Calculations on I-42d CuGaTe2(110) on I-42d AgInSe2(110) with r²SCAN+rVV10 (remark: not checked against measurements) yield a valence offset (film less substrate) of 0.81 eV and a conduction offset (film less substrate) of 1.08 eV.

With r²SCAN, we obtain for rhombohedral ordered ZnSe0.75S0.25 [R3m] a vibrational free energy (50 K) of 31 meV/atom, a vibrational free energy (100 K) of 26 meV/atom, a vibrational free energy (200 K) of 7 meV/atom, a vibrational free energy (298 K) of -24 meV/atom, a vibrational free energy (600 K) of -161 meV/atom and a vibrational free energy (1000 K) of -401 meV/atom.

With r²SCAN+rVV10, we obtain for P63/mmc Nb2AlC(0001) on Fm-3m TaN(100) a work of separation of 3.80 J/m², a shortest distance across of 2.08 Å and a contact potential of 1.80 eV.

With PBEsol+D3, we obtain for monoclinic Al2B2PAs3 [Cm] a mean electron effective mass of 0.28 electron masses.

With r²SCAN+rVV10, we obtain for orthorhombic Fr2O2 [Immm] a volume of 27.5 Å³ per atom.

Calculations on triclinic PdPtTe10 [P-1] with HSE (remark: doubtful: the cells may differ in a second way, such as a distortion that only some of them made, so their differences needn't come from the stated change) yield a density of states within about 0.4 eV of the Fermi level of 0.180 states/eV per atom.

Calculations on BaGa2GeS6 [P1] with r²SCAN yield a volume of 23.7 Å³ per atom.

With HSE, we obtain for the tetragonal HfAsP (100) surface [P4/nmm] (t_film = 7.2 Å) a computed band gap of 0.00 eV.